First-principles data

orthorhombic HgZnCd<sub>2</sub>Te<sub>4</sub> in Pmm2 by r²SCAN → unit cell volume (8 atoms) 268.1 Å³
hexagonal HfTiAsSb in P6<sub>3</sub>mc by OFR2 → volume of the conventional unit cell (8 atoms) 165.0 Å³
rhombohedral Li<sub>2</sub>Hg<sub>2</sub>PSb in R3m by r²SCAN → volume of the conventional unit cell (hexagonal axes) 395.9 Å³, number of atoms in the cell 18
orthorhombic Cd<sub>4</sub>SSe<sub>2</sub>Te in Pmm2 by PET-OMAD-S (machine-learned potential) → cell volume V 229.3 Å³, number of formula units Z 1, volume per atom 28.67 Å³